DFT results

With DFT (r2SCAN), we obtain for Ag7Zn3 [C2/m] an abs. cross section per particle volume (small sphere in water, 400–700 nm) of 23 μm²/μm³ and an abs. cross section per particle volume (small sphere in water, 700–1350 nm) of 0.77 μm²/μm³. Calculations on Ir₅Rh₆Ni [Cmmm] with DFT (r2SCAN) yield an abs. cross section per particle volume (small sphere in water, 400–700 nm) of 6.6 μm²/μm³ and an abs. cross section per particle volume (small sphere in water, 700–1350 nm) of 1.6 μm²/μm³. With DFT (r2SCAN), we obtain for Ga₂YLa [Amm2] an abs. cross section per particle volume (small sphere in water, 400–700 nm) of 16 μm²/μm³ and an abs. cross section per particle volume (small sphere in water, 700–1350 nm) of 5.8 μm²/μm³. With DFT (r2SCAN), we obtain for Zr2VZnN [P4/mmm] an abs. cross section per particle volume (small sphere in water, 400–700 nm) of 12 μm²/μm³ and an abs. cross section per particle volume (small sphere in water, 700–1350 nm) of 3.8 μm²/μm³. Calculations on Sn₂Zr₃ [P4/mbm] with DFT (r2SCAN) yield an abs. cross section per particle volume (small sphere in water, 400–700 nm) of 15 μm²/μm³ and an abs. cross section per particle volume (small sphere in water, 700–1350 nm) of 6.2 μm²/μm³. Calculations on NiZrSiP [P4/nmm] with DFT (r2SCAN) yield an abs. cross section per particle volume (small sphere in water, 400–700 nm) of 14 μm²/μm³ and an abs. cross section per particle volume (small sphere in water, 700–1350 nm) of 4.8 μm²/μm³. With r²SCAN+rVV10, we obtain for SnBi₂AgSe₄ [P2/m] an abs. cross section per particle volume (small sphere in water, 400–700 nm) of 9.2 μm²/μm³ and an abs. cross section per particle volume (small sphere in water, 700–1350 nm) of 4.2 μm²/μm³. Calculations on Sn₂Ga₃NiSc₃ [P6̄2m] with DFT (r2SCAN) yield an abs. cross section per particle volume (small sphere in water, 400–700 nm) of 10 μm²/μm³ and an abs. cross section per particle volume (small sphere in water, 700–1350 nm) of 4.2 μm²/μm³.